Computed values

Ag1 Cu3 Pt1 in Cm was studied in PBEsol, where its cell volume V equals 133.4 Å³, its number of atoms in the cell equals 10 and its volume per atom equals 13.34 Å³. ZnSiN2 in P-6m2 was studied in PBEsol+D3(BJ), where its cell volume V equals 44.59 Å³ and its number of atoms in the cell equals 4. Ag1 Cu1 S6 Sc2 Sn2 in Cm was studied in HSE06, where its cell volume V (24 atoms) equals 528.1 Å³. O4 Pd1 Tc1 in P2<sub>1</sub>/c was studied in MACE-MPA-0 (machine-learned potential), where its cell volume V (Z = 2) equals 137.6 Å³. Within HSE06, Li2 Na1 S6 Y3 in C2/m is found to have a cell volume V of 507.1 Å³, a number of atoms in the cell of 24 and a volume per atom of 21.13 Å³. Within r²SCAN, Al12 Cr1 Mg16 in R3m is found to have a cell volume V (hexagonal axes, Z = 3) of 1695 Å³. Within LDA, AgGaS<sub>2</sub> (silver gallium sulfide) in P-4m2 is found to have a cell volume V of 81.70 Å³ and a number of formula units Z of 1. Within r²SCAN+rVV10, Bi1 N1 Sr4 Te1 in I4mm is found to have a cell volume V (Z = 2) of 439.3 Å³. YNbO4 in P-4m2 was studied in PBE, where its cell volume V (6 atoms) equals 69.83 Å³. Within r²SCAN, Hf3 S1 in Cmcm is found to have a cell volume V (16 atoms) of 299.8 Å³. Within PBEsol, O6 Sn1 Sr2 Zr1 in I4/m is found to have a cell volume V of 268.6 Å³, a number of formula units Z of 2 and a volume per atom of 13.43 Å³. Within PBEsol, C1 Cl5 Y3 in P-62m is found to have a cell volume V of 202.4 Å³ and a number of atoms in the cell of 9.